Computed values

the tin telluride SnTe (space group No. 62) was studied in r2SCAN with spin–orbit coupling (remark: The undoped crystal's own electrons and holes change the coefficient by 10 μV/K or more up to 10¹⁸ per cm³ at 300 K, up to 10¹⁹ at 600 K and up to 10²⁰ at 900 K, and the second set's often at heavier doping and lower temperature too. Those values, of which some even have their sign reversed, hang on the gap, and on giving electrons and holes the same relaxation time. r2SCAN usually makes a gap too narrow. HSE06 gives these bands a gap of 0.37 eV), where its Seebeck coefficient S (undoped, DOS scattering, 900 K) equals -68 μV/K.
The (001) face of calcium lanthanum nitride CaLa4N4 (space group No. 87) (10.5 Å film) was studied in AM05, where its calculated band gap equals 0.00 eV.
The (001) surface of SrAl2O4 (space group C2) (ending in O over Al, from the bulk band edges) was studied in r²SCAN, where its conduction band minimum below the vacuum level equals 2.73 eV.
the sodium thallium indium chloride Na2TlInCl4 (space group No. 74) was studied in PBEsol (remark: doubtful), where its hole effective mass (harmonic mean over directions) equals 1.669 mₑ.
the lanthanum copper iron oxide La2CuFeO6 (space group No. 148) was studied in HSE06, where its heat of formation equals -2.38 eV per atom.
Within r²SCAN, Y2Ni4Ga3Sn intermetallic (space group No. 115) is found to have a net spin moment μ_S from a spin-orbit calculation of 0.86 μB per formula unit.
Within r2SCAN+rVV10, Ra3SrS4 (space group Cmmm) is found to have an electron effective mass along b of 0.42 mₑ, a m_e*[001] of 0.53 mₑ and an a-axis electron effective mass of 0.53 mₑ.
Within r2SCAN+rVV10, Ba5P2OS (space group Cmc21) is found to have a ratio of bulk to shear moduli (K/G) of 2.21, a P-wave velocity V_P of 3.49 km s⁻¹, a shear wave velocity of 1.85 km s⁻¹, a v_m of 2.07 km s⁻¹, a Θ_D of 196 K and a κ_min of 0.40 W/m-K.
the barium strontium titanium oxide Ba9SrTi10O30 (space group No. 75) was studied in RPBE, where its volume equals 14.1 Å³/atom.
C8H16LiNO (space group No. 2) was studied in HSE06, where its calculated band gap equals 3.89 eV.
Within PET-OMAD-S (machine-learned potential), SrCaMgAsBi (space group Cmc21) is found to have a heat of formation of -0.94 eV per atom.
Within r²SCAN, the holmium chromium carbide Ho3CrC3 (space group No. 63) is found to have a density of 8.74 g/cc, an energy relative to competing phases of -32 meV per atom and a density of states at the Fermi energy of 0.36 per eV per atom.
Li4K2PSb (space group No. 25) was studied in r²SCAN, where its lowest q = 0 optical phonon frequency ν_opt (minus sign if imaginary) equals 62.25 cm⁻¹.
RbDyMgTe3 (space group Cmcm) was studied in r2SCAN+rVV10 shifted to the HSE06 gap (remark: 4f levels left out), where its calculated offset of the absorption onset above the band gap equals 0.16 eV, its lowest photon energy with direct absorption coefficient α_dir ≥ 10 μm⁻¹ equals 2.99 eV, its direct contribution to the absorption coefficient at 589 nm equals 0.00 per μm and its ideal solar cell efficiency η (thickness L = 0.5 μm, direct absorption) equals 11.8 %.
Within r²SCAN, a Nb3Ir contact on 6H-SiC (0001) is found to have an interface energy of 1.67 J/m².
Cs2HoTmSe4 (space group P2/m) was studied in r2SCAN+rVV10, where its hole mass along the a-axis equals 0.50 mₑ, its b-axis hole effective mass equals 0.50 mₑ and its out-of-plane hole effective mass (⊥ ab) equals 3.9 mₑ.